Simulation summary

## Rb₂H₇P₃O₉ (space group #2), conduction-band electrons
r2SCAN with spin–orbit coupling results
Seebeck coefficient at 600 K (doping 1e+18 per cm³): -670 μV/K
Seebeck coefficient at 600 K (doping 1e+19 per cm³): -472 μV/K
Seebeck coefficient at 600 K (doping 1e+20 per cm³): -275 μV/K
Seebeck coefficient at 600 K (doping 1e+21 per cm³): -82 μV/K

## Ag2CuSbSe4 (space group I-42m), holes
r2SCAN with spin–orbit coupling results
remark: The undoped crystal's own electrons and holes change the coefficient by 10 μV/K or more up to 10²⁰ per cm³ at 300 K, up to 10²¹ at 600 K and up to 10²¹ at 900 K, and the second set's often at heavier doping and lower temperature too. Those values hang on the overlap, and on giving electrons and holes the same relaxation time. r2SCAN can close a real gap
Seebeck coefficient at 600 K (doping 1e+18 per cm³): 16 μV/K
Seebeck coefficient at 600 K (doping 1e+19 per cm³): 17 μV/K
Seebeck coefficient at 600 K (doping 1e+20 per cm³): 29 μV/K
Seebeck coefficient at 600 K (doping 1e+21 per cm³): 74 μV/K

## Ba₃SiS₅ (space group #62), hole-type charge carriers
HSE06 with spin–orbit coupling results
Seebeck coefficient at 600 K (doping 1e+18 per cm³): 759 μV/K
Seebeck coefficient at 600 K (doping 1e+19 per cm³): 560 μV/K
Seebeck coefficient at 600 K (doping 1e+20 per cm³): 363 μV/K
Seebeck coefficient at 600 K (doping 1e+21 per cm³): 167 μV/K

## GaAlSbAs (space group #160), conduction-band electrons
HSE06 with spin–orbit coupling results
Seebeck coefficient at 600 K (doping 1e+18 per cm³): -83 μV/K
Seebeck coefficient at 600 K (doping 1e+19 per cm³): -92 μV/K

## Rb₂AgTaS₄ (space group #70), hole-type charge carriers
r2SCAN with spin–orbit coupling results
Seebeck coefficient at 600 K (doping 1e+18 per cm³): 734 μV/K
Seebeck coefficient at 600 K (doping 1e+19 per cm³): 536 μV/K
Seebeck coefficient at 600 K (doping 1e+20 per cm³): 339 μV/K
Seebeck coefficient at 600 K (doping 1e+21 per cm³): 156 μV/K

## BaB2Se6 (space group Cmce), electrons
HSE06 with spin–orbit coupling results
Seebeck coefficient at 600 K (doping 1e+18 per cm³): -696 μV/K
Seebeck coefficient at 600 K (doping 1e+19 per cm³): -498 μV/K
Seebeck coefficient at 600 K (doping 1e+20 per cm³): -301 μV/K
Seebeck coefficient at 600 K (doping 1e+21 per cm³): -119 μV/K

## dilithium peroxide (space group #62), hole-type charge carriers
HSE06 with spin–orbit coupling results
Seebeck coefficient at 600 K (doping 1e+18 per cm³): 755 μV/K
Seebeck coefficient at 600 K (doping 1e+19 per cm³): 557 μV/K
Seebeck coefficient at 600 K (doping 1e+20 per cm³): 360 μV/K
Seebeck coefficient at 600 K (doping 1e+21 per cm³): 176 μV/K

## CdZr4(PO4)6 (space group R-3), electrons
HSE06 with spin–orbit coupling results
remark: The electrons are so heavy that they may hop rather than move in bands, which the calculation assumes
Seebeck coefficient at 600 K (doping 1e+18 per cm³): -725 μV/K
Seebeck coefficient at 600 K (doping 1e+19 per cm³): -527 μV/K
Seebeck coefficient at 600 K (doping 1e+20 per cm³): -327 μV/K
Seebeck coefficient at 600 K (doping 1e+21 per cm³): -109 μV/K

## Bi₂MgHfO₆ (space group #146), conduction-band electrons
r2SCAN with spin–orbit coupling results
Seebeck coefficient at 600 K (doping 1e+18 per cm³): -647 μV/K
Seebeck coefficient at 600 K (doping 1e+19 per cm³): -449 μV/K
Seebeck coefficient at 600 K (doping 1e+20 per cm³): -256 μV/K
Seebeck coefficient at 600 K (doping 1e+21 per cm³): -92 μV/K

## MgMoN₂ (space group #194), hole-type charge carriers
r2SCAN with spin–orbit coupling results
remark: The undoped crystal's own electrons and holes change the coefficient by 10 μV/K or more up to 10¹⁸ per cm³ at 900 K, and the second set's often at heavier doping and lower temperature too. Those values hang on the gap, and on giving electrons and holes the same relaxation time. r2SCAN usually makes a gap too narrow. HSE06 gives these bands a gap of 1.24 eV
Seebeck coefficient at 600 K (doping 1e+18 per cm³): 494 μV/K
Seebeck coefficient at 600 K (doping 1e+19 per cm³): 299 μV/K
Seebeck coefficient at 600 K (doping 1e+20 per cm³): 127 μV/K

## C₈H₅N₄NaO₄ (space group #2), conduction-band electrons
r2SCAN with spin–orbit coupling results
remark: The electrons are so heavy that they may hop rather than move in bands, which the calculation assumes
Seebeck coefficient at 600 K (doping 1e+18 per cm³): -726 μV/K
Seebeck coefficient at 600 K (doping 1e+19 per cm³): -528 μV/K
Seebeck coefficient at 600 K (doping 1e+20 per cm³): -329 μV/K
Seebeck coefficient at 600 K (doping 1e+21 per cm³): -126 μV/K

## SnP₂Se₃S₃ (space group #146), conduction-band electrons
HSE06 with spin–orbit coupling results
Seebeck coefficient at 600 K (doping 1e+18 per cm³): -511 μV/K
Seebeck coefficient at 600 K (doping 1e+19 per cm³): -320 μV/K
Seebeck coefficient at 600 K (doping 1e+20 per cm³): -181 μV/K
Seebeck coefficient at 600 K (doping 1e+21 per cm³): -92 μV/K

## Hf₂Pd₂InBi (space group #122), conduction-band electrons
HSE06 with spin–orbit coupling results
Seebeck coefficient at 600 K (doping 1e+18 per cm³): -258 μV/K
Seebeck coefficient at 600 K (doping 1e+19 per cm³): -398 μV/K
Seebeck coefficient at 600 K (doping 1e+20 per cm³): -222 μV/K
Seebeck coefficient at 600 K (doping 1e+21 per cm³): -74 μV/K

## CdO (space group P3m1), holes
r2SCAN with spin–orbit coupling results
remark: The undoped crystal's own electrons and holes change the coefficient by 10 μV/K or more up to 10¹⁹ per cm³ at 300 K, up to 10²⁰ at 600 K and up to 10²⁰ at 900 K, and the second set's often at heavier doping and lower temperature too. Those values, of which some even have their sign reversed, hang on the gap, and on giving electrons and holes the same relaxation time. r2SCAN usually makes a gap too narrow
Seebeck coefficient at 600 K (doping 1e+18 per cm³): -113 μV/K
Seebeck coefficient at 600 K (doping 1e+19 per cm³): -65 μV/K
Seebeck coefficient at 600 K (doping 1e+20 per cm³): 268 μV/K
Seebeck coefficient at 600 K (doping 1e+21 per cm³): 160 μV/K

## half-Heusler NdPdBi, conduction-band electrons
r2SCAN with spin–orbit coupling results
remark: The undoped crystal's own electrons and holes change the coefficient by 10 μV/K or more up to 10¹⁹ per cm³ at 300 K, up to 10²⁰ at 600 K and up to 10²⁰ at 900 K, and the second set's often at heavier doping and lower temperature too. Those values hang on the gap, and on giving electrons and holes the same relaxation time. In the DFT code and without spin-orbit coupling, HSE06 gives these bands a gap of 0.35 eV
Seebeck coefficient at 600 K (doping 1e+18 per cm³): -10 μV/K
Seebeck coefficient at 600 K (doping 1e+19 per cm³): -63 μV/K
Seebeck coefficient at 600 K (doping 1e+20 per cm³): -230 μV/K
Seebeck coefficient at 600 K (doping 1e+21 per cm³): -92 μV/K

## NaScS2 (space group R-3m), holes
HSE06 with spin–orbit coupling results
Seebeck coefficient at 600 K (doping 1e+18 per cm³): 637 μV/K
Seebeck coefficient at 600 K (doping 1e+19 per cm³): 440 μV/K
Seebeck coefficient at 600 K (doping 1e+20 per cm³): 252 μV/K
Seebeck coefficient at 600 K (doping 1e+21 per cm³): 92 μV/K

## strontium titanium trioxide (space group #99), hole-type charge carriers
r2SCAN with spin–orbit coupling results
Seebeck coefficient at 600 K (doping 1e+18 per cm³): 790 μV/K
Seebeck coefficient at 600 K (doping 1e+19 per cm³): 592 μV/K
Seebeck coefficient at 600 K (doping 1e+20 per cm³): 396 μV/K
Seebeck coefficient at 600 K (doping 1e+21 per cm³): 208 μV/K

## Y2(CN2)3 (space group R-3c), holes
HSE06 with spin–orbit coupling results
Seebeck coefficient at 600 K (doping 1e+18 per cm³): 824 μV/K
Seebeck coefficient at 600 K (doping 1e+19 per cm³): 625 μV/K
Seebeck coefficient at 600 K (doping 1e+20 per cm³): 427 μV/K
Seebeck coefficient at 600 K (doping 1e+21 per cm³): 228 μV/K

## Ba₃Ti₂O₇ (space group #42), conduction-band electrons
r2SCAN with spin–orbit coupling results
Seebeck coefficient at 600 K (doping 1e+18 per cm³): -672 μV/K
Seebeck coefficient at 600 K (doping 1e+19 per cm³): -474 μV/K
Seebeck coefficient at 600 K (doping 1e+20 per cm³): -277 μV/K
Seebeck coefficient at 600 K (doping 1e+21 per cm³): -89 μV/K

## CuMg14AlO16 (space group P4/mmm), holes
HSE06 with spin–orbit coupling results
Seebeck coefficient at 600 K (doping 1e+18 per cm³): 716 μV/K
Seebeck coefficient at 600 K (doping 1e+19 per cm³): 518 μV/K
Seebeck coefficient at 600 K (doping 1e+20 per cm³): 318 μV/K
Seebeck coefficient at 600 K (doping 1e+21 per cm³): 106 μV/K

## Rb₂LiDyBr₆ (space group #225), conduction-band electrons
r2SCAN with spin–orbit coupling results
Seebeck coefficient at 600 K (doping 1e+18 per cm³): -726 μV/K
Seebeck coefficient at 600 K (doping 1e+19 per cm³): -528 μV/K
Seebeck coefficient at 600 K (doping 1e+20 per cm³): -333 μV/K
Seebeck coefficient at 600 K (doping 1e+21 per cm³): -154 μV/K

## Bi6GeSe10 (space group R-3m), holes
HSE06 with spin–orbit coupling results
Seebeck coefficient at 600 K (doping 1e+19 per cm³): 257 μV/K
Seebeck coefficient at 600 K (doping 1e+20 per cm³): 189 μV/K
Seebeck coefficient at 600 K (doping 1e+21 per cm³): 79 μV/K

## ordered In₀.₅Ga₀.₅F₃ (space group #148), conduction-band electrons
HSE06 with spin–orbit coupling results
Seebeck coefficient at 600 K (doping 1e+18 per cm³): -496 μV/K
Seebeck coefficient at 600 K (doping 1e+19 per cm³): -300 μV/K
Seebeck coefficient at 600 K (doping 1e+20 per cm³): -126 μV/K

## monoclinic lanthanum orthotantalate, hole-type charge carriers
r2SCAN with spin–orbit coupling results
Seebeck coefficient at 600 K (doping 1e+18 per cm³): 808 μV/K
Seebeck coefficient at 600 K (doping 1e+19 per cm³): 610 μV/K
Seebeck coefficient at 600 K (doping 1e+20 per cm³): 412 μV/K
Seebeck coefficient at 600 K (doping 1e+21 per cm³): 223 μV/K

## Ba₂LaSbO₆ (space group #148), hole-type charge carriers
HSE06 with spin–orbit coupling results
Seebeck coefficient at 600 K (doping 1e+18 per cm³): 841 μV/K
Seebeck coefficient at 600 K (doping 1e+19 per cm³): 642 μV/K
Seebeck coefficient at 600 K (doping 1e+20 per cm³): 444 μV/K
Seebeck coefficient at 600 K (doping 1e+21 per cm³): 245 μV/K

## cubic thallium monoiodide, conduction-band electrons
r2SCAN with spin–orbit coupling results
remark: The undoped crystal's own electrons and holes change the coefficient by 10 μV/K or more up to 10¹⁸ per cm³ at 900 K, and the second set's often at heavier doping and lower temperature too. Those values hang on the gap, and on giving electrons and holes the same relaxation time. r2SCAN usually makes a gap too narrow. HSE06 gives these bands a gap of 1.26 eV
Seebeck coefficient at 600 K (doping 1e+18 per cm³): -418 μV/K
Seebeck coefficient at 600 K (doping 1e+19 per cm³): -227 μV/K
Seebeck coefficient at 600 K (doping 1e+20 per cm³): -80 μV/K

## Sr₃O(CO₄) (space group #140), hole-type charge carriers
r2SCAN with spin–orbit coupling results
Seebeck coefficient at 600 K (doping 1e+18 per cm³): 733 μV/K
Seebeck coefficient at 600 K (doping 1e+19 per cm³): 535 μV/K
Seebeck coefficient at 600 K (doping 1e+20 per cm³): 343 μV/K
Seebeck coefficient at 600 K (doping 1e+21 per cm³): 182 μV/K

## NaLaMgTeO₆ (space group #11), hole-type charge carriers
r2SCAN with spin–orbit coupling results
Seebeck coefficient at 600 K (doping 1e+18 per cm³): 806 μV/K
Seebeck coefficient at 600 K (doping 1e+19 per cm³): 607 μV/K
Seebeck coefficient at 600 K (doping 1e+20 per cm³): 409 μV/K
Seebeck coefficient at 600 K (doping 1e+21 per cm³): 216 μV/K

## BaCd₂Ge₂ (space group #139), conduction-band electrons
r2SCAN with spin–orbit coupling results
remark: The undoped crystal's own electrons and holes change the coefficient by 10 μV/K or more up to 10²¹ per cm³ at 300 K, up to 10²¹ at 600 K and up to 10²¹ at 900 K, and the second set's often at heavier doping and lower temperature too. Those values, of which some even have their sign reversed, hang on the overlap, and on giving electrons and holes the same relaxation time. r2SCAN can close a real gap
Seebeck coefficient at 600 K (doping 1e+18 per cm³): -2 μV/K
Seebeck coefficient at 600 K (doping 1e+19 per cm³): -2 μV/K
Seebeck coefficient at 600 K (doping 1e+20 per cm³): -4 μV/K
Seebeck coefficient at 600 K (doping 1e+21 per cm³): -26 μV/K

## Sr₃Ge₂N₂ (space group #11), hole-type charge carriers
HSE06 with spin–orbit coupling results
Seebeck coefficient at 600 K (doping 1e+18 per cm³): -5 μV/K
Seebeck coefficient at 600 K (doping 1e+19 per cm³): -5 μV/K
Seebeck coefficient at 600 K (doping 1e+20 per cm³): -6 μV/K
Seebeck coefficient at 600 K (doping 1e+21 per cm³): -9 μV/K

## GeNb₂O₆ (space group #9), conduction-band electrons
HSE06 with spin–orbit coupling results
Seebeck coefficient at 600 K (doping 1e+18 per cm³): -764 μV/K
Seebeck coefficient at 600 K (doping 1e+19 per cm³): -566 μV/K
Seebeck coefficient at 600 K (doping 1e+20 per cm³): -367 μV/K
Seebeck coefficient at 600 K (doping 1e+21 per cm³): -168 μV/K

## Ba₂Ag₂SbP (space group #187), hole-type charge carriers
r2SCAN with spin–orbit coupling results
remark: The undoped crystal's own electrons and holes change the coefficient by 10 μV/K or more up to 10¹⁸ per cm³ at 300 K, up to 10¹⁹ at 600 K and up to 10²⁰ at 900 K, and the second set's often at heavier doping and lower temperature too. Those values hang on the gap, and on giving electrons and holes the same relaxation time. r2SCAN usually makes a gap too narrow. HSE06 gives these bands a gap of 0.38 eV
Seebeck coefficient at 600 K (doping 1e+18 per cm³): 21 μV/K
Seebeck coefficient at 600 K (doping 1e+19 per cm³): 107 μV/K
Seebeck coefficient at 600 K (doping 1e+20 per cm³): 106 μV/K